First-principles data

* Ca3MoO6 in R-3: DFT (r2SCAN) single-axis rms displacement u_rms (Ca, 0 K) 0.046 angstrom, single-axis rms displacement u_rms (Mo, 0 K) 0.032 angstrom, single-axis rms displacement u_rms (O, 0 K) 0.057 angstrom
* olivine-type CaMgGeO4: DFT (r2SCAN) single-axis rms displacement u_rms (Ca, 0 K) 0.046 angstrom, single-axis rms displacement u_rms (Mg, 0 K) 0.052 angstrom, single-axis rms displacement u_rms (Ge, 0 K) 0.036 angstrom, single-axis rms displacement u_rms (O, 0 K) 0.055 angstrom
* Hf3Nb2Ga3 in No. 193: DFT (r2SCAN) single-axis rms displacement u_rms (Hf, 0 K) 0.030 angstrom, single-axis rms displacement u_rms (Nb, 0 K) 0.033 angstrom, single-axis rms displacement u_rms (Ga, 0 K) 0.039 angstrom
* ZnNiF4 in No. 2: r2SCAN+U single-axis rms displacement u_rms (Zn, 0 K) 0.044 angstrom, single-axis rms displacement u_rms (Ni, 0 K) 0.043 angstrom, single-axis rms displacement u_rms (F, 0 K) 0.062 angstrom